formula, space group, system, theory, result
monoclinic ordered In2Se2.5S0.5 (110), C2/m, -, r2SCAN, γ_surf 0.16 J/m^2
trigonal CsLa(SeO4)2, P-3, -, r2SCAN, electron occupation of the 5p subshell per cesium atom 6.0; mean energy of the filled cesium 5p states measured from the valence band edge -5.28 eV; electron occupation of the 5d subshell per lanthanum atom 1.0; mean energy of the filled lanthanum 5d states measured from the valence band edge -3.00 eV; electron occupation of the 4f subshell per lanthanum atom 0.2; mean energy of the filled lanthanum 4f states measured from the valence band edge -1.76 eV
Ag2PO3F, C2/c, "Cl on O's site, site 8f at 0.15 0.15 0.11, in the growth that favours it most", r²SCAN with HSE06 band edges, formation energy at the VBM for charge state +1 0.80 eV; formation energy at the VBM for charge state 0 3.10 eV; formation energy at the VBM for charge state -1 4.84 eV
Mo4Co2C, Fd-3m, -, r2SCAN, vibrational free energy at 50 K 46 meV/atom; vibrational free energy at 100 K 44 meV/atom; vibrational free energy at 200 K 31 meV/atom; vibrational free energy at 298 K 8 meV/atom; vibrational free energy at 600 K -102 meV/atom; vibrational free energy at 1000 K -305 meV/atom